{"formula": "triclinic Ni₇PtSi₈", "sg": "P-1, triclinic", "case": "dilute P impurity", "xc": "r²SCAN", "remark": "it replaces Si; with a chemical potential of -0.31 eV for the replaced atom", "solution enthalpy referenced to the pure solute element [eV]": -0.12}